At the r2SCAN with spin–orbit coupling level, electrons in TlErS2 [R-3m] shows a Seebeck coefficient at 900 K and a carrier concentration of 1e+18 cm⁻³ of -733 μV/K, a Seebeck coefficient at 900 K and a carrier concentration of 1e+19 cm⁻³ of -535 μV/K, a Seebeck coefficient at 900 K and a carrier concentration of 1e+20 cm⁻³ of -338 μV/K and a Seebeck coefficient at 900 K and a carrier concentration of 1e+21 cm⁻³ of -153 μV/K. According to r2SCAN with spin–orbit coupling, hole carriers in Ca2Pd2Ge [Fdd2, No. 43] (remark: The undoped crystal's own electrons and holes change the coefficient by 10 μV/K or more up to 10²⁰ per cm³ at 300 K, up to 10²¹ at 600 K and up to 10²¹ at 900 K, and the second set's often at heavier doping and lower temperature too. Those values, of which some even have their sign reversed, hang on the overlap, and on giving electrons and holes the same relaxation time. HSE06 gives these bands no gap) has a Seebeck coefficient at 900 K and a carrier concentration of 1e+18 cm⁻³ of -1 μV/K, a Seebeck coefficient at 900 K and a carrier concentration of 1e+19 cm⁻³ of 0 μV/K, a Seebeck coefficient at 900 K and a carrier concentration of 1e+20 cm⁻³ of 2 μV/K and a Seebeck coefficient at 900 K and a carrier concentration of 1e+21 cm⁻³ of 28 μV/K. At the HSE06 with spin–orbit coupling level, electrons in Y4Al4O11 [P1] shows a Seebeck coefficient at 900 K and a carrier concentration of 1e+18 cm⁻³ of -744 μV/K, a Seebeck coefficient at 900 K and a carrier concentration of 1e+19 cm⁻³ of -546 μV/K, a Seebeck coefficient at 900 K and a carrier concentration of 1e+20 cm⁻³ of -348 μV/K and a Seebeck coefficient at 900 K and a carrier concentration of 1e+21 cm⁻³ of -157 μV/K. According to r2SCAN with spin–orbit coupling, conduction electrons in GeF2 [Pnma, No. 62] has a Seebeck coefficient at 900 K and a carrier concentration of 1e+18 cm⁻³ of -700 μV/K, a Seebeck coefficient at 900 K and a carrier concentration of 1e+19 cm⁻³ of -501 μV/K, a Seebeck coefficient at 900 K and a carrier concentration of 1e+20 cm⁻³ of -305 μV/K and a Seebeck coefficient at 900 K and a carrier concentration of 1e+21 cm⁻³ of -128 μV/K. According to HSE06 with spin–orbit coupling, conduction electrons in stannite-type Cu2CdSnTe4 has a Seebeck coefficient at 900 K and a carrier concentration of 1e+18 cm⁻³ of -201 μV/K, a Seebeck coefficient at 900 K and a carrier concentration of 1e+19 cm⁻³ of -310 μV/K, a Seebeck coefficient at 900 K and a carrier concentration of 1e+20 cm⁻³ of -154 μV/K and a Seebeck coefficient at 900 K and a carrier concentration of 1e+21 cm⁻³ of -56 μV/K.